DFT results

[r²SCAN+rVV10] Cs5BrF4 in C2/m: average volume per atom = 30.1 Å3/atom
[r²SCAN] Hf5AuZn4 in P4/mmm: elastic tensor component C11 = 159 GPa, elastic tensor component C12 = 109 GPa, elastic tensor component C13 = 122 GPa, elastic tensor component C33 = 155 GPa, elastic tensor component C44 = 79.8 GPa, elastic tensor component C66 = 71.8 GPa